Simulation summary

At the harmonic phonons (r²SCAN+U, with PBEsol+U's Born charges) level, WScO4 (Cmmm) shows a mean phonon frequency by r2SCAN+U of 376 cm⁻¹, a top of the phonon spectrum by r2SCAN+U of 861 cm⁻¹, a zero-point energy by r2SCAN+U of 69.8 meV per atom and a harmonic heat capacity at 298 K by r2SCAN+U of 112.2 J/(mol K).